First-principles data

| Crystal | Space group | Functional | Remark | Result |
|---|---|---|---|---|
| Cu2CrS4 | No. 121 | HSE06 with spin–orbit coupling | - | intrinsic Saa(600 K) 664 uV/K; intrinsic Saa(900 K) 491 uV/K; undoped c-axis Seebeck coefficient at 600 K -630 uV/K; undoped c-axis Seebeck coefficient at 900 K -134 uV/K |
| ordered AlSb0.5P0.5 | No. 115 | HSE06 with spin–orbit coupling | - | intrinsic Saa(600 K) -69 uV/K; intrinsic Saa(900 K) -37 uV/K; undoped c-axis Seebeck coefficient at 600 K -455 uV/K; undoped c-axis Seebeck coefficient at 900 K -331 uV/K |
| AgAsO3 | No. 148 | r2SCAN with spin–orbit coupling | The undoped crystal's own electrons and holes change the coefficient by 10 μV/K or more up to 10¹⁹ per cm³ at 900 K, and the second set's often at heavier doping and lower temperature too. Those values hang on the gap, and on giving electrons and holes the same relaxation time. r2SCAN usually makes a gap too narrow. HSE06 gives these bands a gap of 2.17 eV | intrinsic Saa(600 K) -649 uV/K; intrinsic Saa(900 K) -443 uV/K; undoped c-axis Seebeck coefficient at 600 K -460 uV/K; undoped c-axis Seebeck coefficient at 900 K -321 uV/K |
| CoAuSe2 | R-3m | HSE06 with spin–orbit coupling | - | intrinsic thermopower at room temperature -35 uV/K; intrinsic thermopower at 600 K -69 uV/K; intrinsic thermopower at 900 K -81 uV/K |
| ordered CuIn0.5Al0.5Se0.5S1.5 | No. 1 | r2SCAN with spin–orbit coupling | The undoped crystal's own electrons and holes change the coefficient by 10 μV/K or more up to 10¹⁸ per cm³ at 900 K, and the second set's often at heavier doping and lower temperature too. Those values hang on the gap, and on giving electrons and holes the same relaxation time. r2SCAN usually makes a gap too narrow. HSE06 gives these bands a gap of 1.87 eV | intrinsic thermopower at 600 K -639 uV/K; intrinsic thermopower at 900 K -436 uV/K |
| KHgF3 | Pm-3m | r2SCAN with spin–orbit coupling | The undoped crystal's own electrons and holes change the coefficient by 10 μV/K or more up to 10¹⁸ per cm³ at 900 K, and the second set's often at heavier doping and lower temperature too. Those values hang on the gap, and on giving electrons and holes the same relaxation time. r2SCAN usually makes a gap too narrow. HSE06 gives these bands a gap of 2.16 eV | intrinsic thermopower at 600 K -255 uV/K; intrinsic thermopower at 900 K -161 uV/K |
| ordered Hg0.5Zn0.5S | No. 115 | r2SCAN with spin–orbit coupling | The undoped crystal's own electrons and holes change the coefficient by 10 μV/K or more up to 10¹⁸ per cm³ at 900 K, and the second set's often at heavier doping and lower temperature too. Those values hang on the gap, and on giving electrons and holes the same relaxation time. r2SCAN usually makes a gap too narrow. HSE06 gives these bands a gap of 1.54 eV | intrinsic Saa(600 K) -526 uV/K; intrinsic Saa(900 K) -345 uV/K; undoped c-axis Seebeck coefficient at 600 K -508 uV/K; undoped c-axis Seebeck coefficient at 900 K -330 uV/K |
| La2ZrS5 | No. 62 | HSE06 with spin–orbit coupling | - | intrinsic Saa(900 K) -304 uV/K; undoped b-axis Seebeck coefficient at 900 K -74 uV/K; undoped c-axis Seebeck coefficient at 900 K 65 uV/K |